Computed values

When Nb₄N₂SnS (P6̄m2) is calculated with DFT (PBEsol), the C33 is 283.2 GPa, the C44 is 83.57 GPa, the polycrystalline Poisson's ratio ν (Hill average) is 0.366, the polycrystalline longitudinal sound velocity is 5.673 km s⁻¹, the shear sound speed (polycrystalline) is 2.608 km s⁻¹ and the ΘD (elastic) is 360.9 K.
When FrOsCl6 (C2/c) is calculated with r²SCAN+rVV10, the ΔEf is -1.2 eV atom⁻¹.
When Ba₂SrNb₂O₈ (R3̄m) is calculated with DD-RSH-CAM, the calculated energy band gap is 7.5 eV.
When C24H30Ho2O18P6 (P-1) is calculated with r²SCAN+rVV10 shifted to the HSE06 gap, the static refractive index n(0) is 1.70, the optical dielectric constant is 2.88, the 589 nm refractive index is 1.73, the optical anisotropy Δn in the long-wavelength limit is 0.180, the birefringence at a wavelength of 589 nm is 0.204 and the Abbe's number is 32.
When Fe₂Co₃Al (Cmmm) is calculated with DFT (r2SCAN), the C11 is 390 GPa, the C12 is 77.3 GPa, the C13 is 148 GPa, the C22 is 383 GPa, the C23 is 150 GPa and the C33 is 321 GPa.
We ran DFT (r2SCAN) on Sc₂MgCu (P4/mmm) and found that its modulus of rigidity (G) is 35.7 GPa, its Young's modulus E is 90.3 GPa, its ν is 0.26, its crystal density is 3.63 g cm⁻³, its bulk modulus under hydrostatic loading is 62.7 GPa and its elastic anisotropy index Aᵁ is 1.3.
When Pb₂CdSnTe₄ (P4mm) (-1.6% biaxial strain parallel to (110)) is calculated with r²SCAN+SOC, the calculated energy band gap is 0.0 eV.
When C₇H₁₄AgF₃O₃S₄Si (P2₁) is calculated with r²SCAN+rVV10, the mean atoms-in-molecules (AIM) basin volume for F is 15.4 Å³.
We ran r²SCAN+rVV10 on C₈H₇ClO₃ (P2₁) and found that its 3p-projected electron count per Cl site in the occupied bands is 5.1 and its normalized first moment of the occupied Cl 3p projected density of states about the VBM is -2.89 eV.
When SrPtIn₅ (P4/mmm) is calculated with DFT (r2SCAN), the Fermi-level DOS including spin-orbit effects is 0.33 per eV per atom.
When BaZn₃ (Pmmn) is calculated with DFT (r2SCAN), the modulus of rigidity (G) is 18.2 GPa, the Young's modulus E is 47.5 GPa, the ν is 0.30, the crystal density is 5.69 g cm⁻³, the bulk modulus under hydrostatic loading is 39.8 GPa and the elastic anisotropy index Aᵁ is 0.97.
We ran DFT (r2SCAN) on Sr3Ca2Mg (Cmmm) and found that its C44 is 14.3 GPa, its C55 is 14.7 GPa and its C66 is 5.7 GPa.
When KPuI6 (R-3) is calculated with r²SCAN+rVV10 shifted to the HSE06 gap, the ordinary refractive index at 589 nm is 1.70 and the refractive index at 589 nm for light polarized along c is 1.97.
We ran r²SCAN+rVV10 on a La₂SiO₅(010)/ε-GaSe(0001) junction and found that its separation work is 0.33 J/m², its minimum distance across the interface d_min is 2.82 Å and its interface dipole is 0.07 eV.
When La2Pt6SiB (I4mm) is calculated with DFT (r2SCAN), the volume is 18 Å³/atom.
When YRh₂ (Fd3̄m) is calculated with BEEF-vdW, the length of lattice vector a is 7.583 Å. When it is measured, a = 7.488 Å (C15 Cu2Mg type).